{"compound": "AlZn₂Mo", "space_group": "P4/mmm, #123", "method": "DFT (r2SCAN)", "absorption of a small sphere in water (400 to 700 nm) [μm²/μm³]": 13, "absorption of a small sphere in water (700 to 1350 nm) [μm²/μm³]": 8.7}
{"compound": "CrB-type YGe", "method": "DFT (r2SCAN)", "absorption of a small sphere in water (400 to 700 nm) [μm²/μm³]": 12, "absorption of a small sphere in water (700 to 1350 nm) [μm²/μm³]": 7.7}
{"compound": "PdCo", "space_group": "Pmma, #51", "method": "DFT (r2SCAN)", "absorption of a small sphere in water (400 to 700 nm) [μm²/μm³]": 14, "absorption of a small sphere in water (700 to 1350 nm) [μm²/μm³]": 3.9}
{"compound": "CsTaNiS3", "space_group": "P21/m", "method": "DFT (r2SCAN)", "absorption of a small sphere in water (400 to 700 nm) [μm²/μm³]": 9.0, "absorption of a small sphere in water (700 to 1350 nm) [μm²/μm³]": 3.6}